r²SCAN+rVV10 gives Li5IrPd4In6 [F-43m] a bulk modulus of 95 GPa. DFT (r2SCAN) gives monoclinic intermetallic Ni3Rh4Ir [C2/m] a bulk modulus of 252 GPa. DFT (r2SCAN) gives Nb2Co3Ga [P63/mmc] a bulk modulus of 189 GPa. DFT (r2SCAN) predicts that Cu2CoSiS4 [I-42m] has a bulk modulus of 88 GPa.